Na₂Bi₂PaSe₆ (space group C2/m, no. 12) by r2SCAN+rVV10 => volume of the conventional unit cell (22 atoms) 627.7 Å³